Hf2Rh6C in Fm-3m | OFR2 | electronic DOS in a window of about ±0.2 eV centered on the Fermi energy: 0.672 states/eV per atom
SiAs in I4mm | HISS | electronic DOS in a window of about ±0.2 eV centered on the Fermi energy: 0.165 states/eV per atom | mean Fermi velocity ⟨v_F⟩: 18.23 10⁵ m/s